Cu7Ag (C2/m) / r²SCAN / energy above hull (E_hull) 57 meV atom⁻¹ / cohesive energy 3.71 eV/atom / DOS at E_F 0.29 per eV per atom / band-structure Sommerfeld coefficient γ_band 5.44 mJ/(mol K²) / ρ 9.39 g/cm^3
Sr₃Al₄ (No. 71) / r²SCAN / energy above hull (E_hull) 48 meV atom⁻¹ / cohesive energy 3.06 eV/atom / DOS at E_F 0.56 per eV per atom / band-structure Sommerfeld coefficient γ_band 9.31 mJ/(mol K²) / ρ 2.80 g/cm^3
MgAg₂Au₅ (No. 139) / r²SCAN / energy above hull (E_hull) 2 meV atom⁻¹ / cohesive energy 3.31 eV/atom / DOS at E_F 0.28 per eV per atom / band-structure Sommerfeld coefficient γ_band 5.20 mJ/(mol K²) / ρ 14.69 g/cm^3 / DFT+SOC formation energy -0.246 eV/atom
Ta₃V₈Sn (No. 156) / r²SCAN / energy above hull (E_hull) 77 meV atom⁻¹ / cohesive energy 5.44 eV/atom / DOS at E_F 0.87 per eV per atom / band-structure Sommerfeld coefficient γ_band 24.6 mJ/(mol K²) / ρ 9.81 g/cm^3 / DFT+SOC formation energy -0.069 eV/atom
La₂NiCu₅ (No. 63) / r²SCAN / energy above hull (E_hull) 69 meV atom⁻¹ / cohesive energy 4.12 eV/atom / DOS at E_F 0.51 per eV per atom / band-structure Sommerfeld coefficient γ_band 9.68 mJ/(mol K²) / ρ 7.63 g/cm^3
PuRhPdAu (No. 47) / r²SCAN / energy above hull (E_hull) 0.0 meV atom⁻¹ / cohesive energy 4.68 eV/atom / DOS at E_F 0.45 per eV per atom / band-structure Sommerfeld coefficient γ_band 4.24 mJ/(mol K²) / ρ 15.12 g/cm^3 / DFT+SOC formation energy -0.662 eV/atom
Sc4Ni2PtAu (R-3m) / r²SCAN / energy above hull (E_hull) 24 meV atom⁻¹ / cohesive energy 5.08 eV/atom / DOS at E_F 0.57 per eV per atom / band-structure Sommerfeld coefficient γ_band 10.72 mJ/(mol K²) / ρ 8.33 g/cm^3 / DFT+SOC formation energy -0.776 eV/atom
CuAu₄Zn₅ (No. 123) / r²SCAN / energy above hull (E_hull) 15 meV atom⁻¹ / cohesive energy 2.69 eV/atom / DOS at E_F 0.23 per eV per atom / band-structure Sommerfeld coefficient γ_band 5.4 mJ/(mol K²) / ρ 13.05 g/cm^3 / DFT+SOC formation energy -0.200 eV/atom
Pd4Sn (Fdd2) / r²SCAN / energy above hull (E_hull) 57 meV atom⁻¹ / cohesive energy 4.29 eV/atom / DOS at E_F 0.45 per eV per atom / band-structure Sommerfeld coefficient γ_band 5.25 mJ/(mol K²) / ρ 11.29 g/cm^3 / DFT+SOC formation energy -0.350 eV/atom
La₅Ni₆ (No. 65) / r²SCAN / energy above hull (E_hull) 9 meV atom⁻¹ / cohesive energy 4.58 eV/atom / DOS at E_F 0.88 per eV per atom / band-structure Sommerfeld coefficient γ_band 22.8 mJ/(mol K²) / ρ 7.26 g/cm^3
Mg₃Pd₁₂Bi (No. 123) / r²SCAN / energy above hull (E_hull) 9 meV atom⁻¹ / cohesive energy 3.95 eV/atom / DOS at E_F 0.72 per eV per atom / band-structure Sommerfeld coefficient γ_band 27.2 mJ/(mol K²) / ρ 10.31 g/cm^3 / DFT+SOC formation energy -0.397 eV/atom
Sr₆Ca₂Mn₃Fe₅O₂₄ (No. 3) / r2SCAN+U / energy above hull (E_hull) 30 meV atom⁻¹ / DOS at E_F 0.11 per eV per atom / band-structure Sommerfeld coefficient γ_band 10.0 mJ/(mol K²) / ρ 5.35 g/cm^3